Simulation summary

| formula | symmetry | method | result |
|---|---|---|---|
| Ag1 Al2 Cu2 Zn2 | C2/m, monoclinic | r2SCAN | ε″ (interband, 3 eV) 9.4; ε″ (interband, 5 eV) 5.2 |
| Au1 C2 P1 Ta4 | P-6m2, hexagonal | r2SCAN | ε″ (interband, 0.5 eV) 38; ε″ (interband, 0.75 eV) 34; ε″ (interband, 1 eV) 43; ε″ (interband, 1.25 eV) 43; ε″ (interband, 1.5 eV) 33; ε″ (interband, 2 eV) 21 |
| Ag6 Ba1 Se4 | I4/mmm, tetragonal | r2SCAN | ε″ (interband, 3 eV) 5.7; ε″ (interband, 5 eV) 7.5 |
| Au2 Y1 Zn1 | Pnma, orthorhombic | r2SCAN | ε″ (interband, 0.5 eV) 87; ε″ (interband, 0.75 eV) 52; ε″ (interband, 1 eV) 37; ε″ (interband, 1.25 eV) 26; ε″ (interband, 1.5 eV) 19; ε″ (interband, 2 eV) 15 |
| Mo2 Ti1 V5 | I4/mmm, tetragonal | r2SCAN | ε″ (interband, 3 eV) 22; ε″ (interband, 5 eV) 11 |
| Fe3 Mo1 | P4/mmm, tetragonal | r2SCAN | ε″ (interband, 3 eV) 24; ε″ (interband, 5 eV) 9.2 |
| Ag1 Ni3 Zn4 | R-3m, rhombohedral | r2SCAN | ε″ (interband, 0.5 eV) 41; ε″ (interband, 0.75 eV) 12; ε″ (interband, 1 eV) 11; ε″ (interband, 1.25 eV) 13; ε″ (interband, 1.5 eV) 13; ε″ (interband, 2 eV) 9.3 |
| B12 Ba1 Ca1 | Fm-3m, cubic | r2SCAN | ε″ (interband, 0.5 eV) 0.00; ε″ (interband, 0.75 eV) 0.01; ε″ (interband, 1 eV) 0.01; ε″ (interband, 1.25 eV) 0.03; ε″ (interband, 1.5 eV) 0.06; ε″ (interband, 2 eV) 0.44 |
| Au4 Er1 | I4/m, tetragonal | r2SCAN | ε″ (interband, 3 eV) 10; ε″ (interband, 5 eV) 7.7 |
| Pd4AgSe | P21/m | r2SCAN | ε″ (interband, 0.5 eV) 68; ε″ (interband, 0.75 eV) 46; ε″ (interband, 1 eV) 35; ε″ (interband, 1.25 eV) 33; ε″ (interband, 1.5 eV) 28; ε″ (interband, 2 eV) 20 |
| Ag2 Au5 Ga1 | Pbam, orthorhombic | r2SCAN | ε″ (interband, 0.5 eV) 165; ε″ (interband, 0.75 eV) 59; ε″ (interband, 1 eV) 33; ε″ (interband, 1.25 eV) 18; ε″ (interband, 1.5 eV) 12; ε″ (interband, 2 eV) 8.7 |
| Ru6 Sc5 Si1 | Immm, orthorhombic | r2SCAN | ε″ (interband, 0.5 eV) 125; ε″ (interband, 0.75 eV) 68; ε″ (interband, 1 eV) 37; ε″ (interband, 1.25 eV) 18; ε″ (interband, 1.5 eV) 11; ε″ (interband, 2 eV) 9.6 |
| La3Pt5Si | Imma | r2SCAN | ε″ (interband, 3 eV) 13; ε″ (interband, 5 eV) 10 |
| Ba4SrAu4 | C2/m | r2SCAN | ε″ (interband, 0.5 eV) 48; ε″ (interband, 0.75 eV) 29; ε″ (interband, 1 eV) 26; ε″ (interband, 1.25 eV) 22; ε″ (interband, 1.5 eV) 17; ε″ (interband, 2 eV) 8.2 |
| CrMnGa | I4mm | r2SCAN | ε″ (interband, 0.5 eV) 49; ε″ (interband, 0.75 eV) 25; ε″ (interband, 1 eV) 32; ε″ (interband, 1.25 eV) 34; ε″ (interband, 1.5 eV) 29; ε″ (interband, 2 eV) 18 |
| PbPdO2 | Imma | r2SCAN | ε″ (interband, 0.5 eV) 0.00; ε″ (interband, 0.75 eV) 0.26; ε″ (interband, 1 eV) 0.81; ε″ (interband, 1.25 eV) 1.1; ε″ (interband, 1.5 eV) 1.3; ε″ (interband, 2 eV) 3.9 |
| Al8 Au3 Y3 | C2/m, monoclinic | r2SCAN | ε″ (interband, 3 eV) 17; ε″ (interband, 5 eV) 6.8 |
| NiAs-type NiTe | - | r2SCAN | ε″ (interband, 3 eV) 6.8; ε″ (interband, 5 eV) 8.5 |
| Ba3 La3 Sc1 Te8 | R-3m, rhombohedral | r2SCAN+rVV10 | ε″ (interband, 3 eV) 4.2; ε″ (interband, 5 eV) 6.8 |
| B4 Be1 Sc1 | Pbam, orthorhombic | r2SCAN | ε″ (interband, 3 eV) 10; ε″ (interband, 5 eV) 9.4 |
| Fe1 Ge2 Ni9 | P4/mmm, tetragonal | r2SCAN | ε″ (interband, 3 eV) 11; ε″ (interband, 5 eV) 7.0 |
| Al2 Ba3 Ni7 | R-3m, rhombohedral | r2SCAN | ε″ (interband, 3 eV) 8.5; ε″ (interband, 5 eV) 6.5 |
| Ag1 Mg6 Rh2 | P42/mnm, tetragonal | r2SCAN | ε″ (interband, 3 eV) 11; ε″ (interband, 5 eV) 3.8 |
| GaAl3 | Pmmm | r2SCAN | ε″ (interband, 3 eV) 6.1; ε″ (interband, 5 eV) 1.2 |